Computed values

With r²SCAN, we obtain for HfZr3Sn2 (P-4m2, tetragonal) an unscreened plasma frequency of 2.93 eV, a root mean square (RMS) electron velocity on the Fermi surface of 3.32 ×10⁵ m/s, a ρ0λ product of 21.1 ×10⁻¹⁶ Ω m², a smallest intraband plasma frequency of 1.75 eV, a max. plasma freq. of 3.37 eV and a ρ × λ (best axis) of 16.2 ×10⁻¹⁶ Ω m².

With r²SCAN, we obtain for Co2Pd6Cu (P-6m2, hexagonal) a CIELAB lightness of 84, a CIELAB red-green coordinate a* of 0.00, a yellowness (b*) of 2 and a C* (CIELAB color) of 2.

Calculations on delafossite LuAgO2 (R-3m) (at 600 K) with r²SCAN yield a 50% quantile of the κL-weighted phonon frequency distribution for a 100 nm grain size of 92 cm⁻¹ and a 90% quantile of the κL-weighted phonon frequency distribution for a 100 nm grain size of 349 cm⁻¹.

Calculations on CsNaPH (P3m1, trigonal) (under 2 GPa) with r²SCAN yield a lowest zone-center optical phonon frequency (negative if imaginary) of 102.3 cm⁻¹, an orientationally averaged electronic relative permittivity εr,∞ of 4.325 and a polarization-averaged long-wavelength refractive index of 2.080.